DFT results

crystal; space group; system; theory; remark; result; experiment
cubic indium oxide; -; nearest-neighbor Zn_In–Vac_In pair; HSE06; Zn_In–v_In(-4) may not be converged; "transition level (4−/−) above Ev 2.56 eV; transition level (4−/−) below Ec 0.04 eV"; -
3C-silicon carbide; -; Be_Si defect; r2SCAN; -; "acceptor level (−/0) above Ev 0.21 eV; double acceptor level (2−/−) above Ev 0.91 eV"; SiC (phase not stated): defect level above the valence band = 0.42 eV (for Be, acceptor, first of two levels, simplified model analysis, Hall measurements), defect level above the valence band = 0.42 eV (for Be, Hall mobility, acceptor, one of two levels of double acceptor, simplified analysis, Hall measurements)
Cd3BeSe4; P-43m, no. 215; In_Cd defect; HSE06; -; "donor level (0/+) above Ev 2.10 eV; donor level (0/+) below Ec 0.02 eV"; -
beta-lithium orthotantalate; -; Ta_Li defect, 8f (0.04, 0.1, 0.13); HSE06; -; "acceptor level (−/0) above Ev 5.13 eV; acceptor level (−/0) below Ec 1.08 eV; transition level (3−/−) above Ev 5.57 eV; transition level (3−/−) below Ec 0.64 eV; transition level (4−/3−) above Ev 6.01 eV; transition level (4−/3−) below Ec 0.20 eV"; -
aluminum selenide; Cc, no. 9; Vac_Al defect, 4a position with (x, y, z) = (0.16, 0.4, 0.49); r2SCAN with HSE06 band edges; further charges may be stable; "double donor level (+/2+) above Ev 0.07 eV; double donor level (+/2+) below Ec 2.82 eV; transition level (−/+) above Ev 0.31 eV; transition level (−/+) below Ec 2.58 eV; transition level (3−/−) above Ev 1.27 eV; transition level (3−/−) below Ec 1.62 eV"; -
CuAlTeSe; Cc; N on Se's site; HSE06; -; "acceptor level (−/0) above Ev 0.07 eV; acceptor level (−/0) below Ec 2.09 eV"; -
m-zirconia; -; nearest-neighbor Ga_Zr–Si_Zr pair; HSE06; a level of Ga_Zr–Si_Zr may be missing; "acceptor level (−/0) above Ev 1.03 eV; acceptor level (−/0) below Ec 4.18 eV"; -
rock-salt magnesium selenide; Fm-3m, no. 225; Se_i defect; DD-RSH-CAM; -; "double donor level (+/2+) above Ev 0.71 eV; double donor level (+/2+) below Ec 2.38 eV; donor level (0/+) above Ev 1.11 eV; donor level (0/+) below Ec 1.98 eV"; -
inverse spinel magnesium gallate; Imma, no. 74; H_i defect; DD-RSH-CAM; -; "transition level (−/+) above Ev 5.42 eV; transition level (−/+) below Ec 0.72 eV"; -
cubic potassium antimonide; -; Sr_K defect, Wyckoff site 8c, atomic coordinates 0.25, 0.25, 0.25; DD-RSH-CAM; -; "donor level (0/+) above Ev 1.82 eV; donor level (0/+) below Ec 0.01 eV"; -
LaV3O9; P21/m; V vacancy, site 2e at 0.74 0.25 0.35; r2SCAN with HSE06 band edges; -; "donor level (0/+) above Ev 1.24 eV; donor level (0/+) below Ec 2.96 eV; acceptor level (−/0) above Ev 1.82 eV; acceptor level (−/0) below Ec 2.38 eV; double acceptor level (2−/−) above Ev 2.60 eV; double acceptor level (2−/−) below Ec 1.60 eV"; -
iron trigallide; P42/mnm, no. 136; Vac_Fe defect; r2SCAN with HSE06 band edges; further charges may be stable; "double acceptor level (2−/−) above Ev 0.81 eV; double acceptor level (2−/−) below Ec 0.16 eV"; -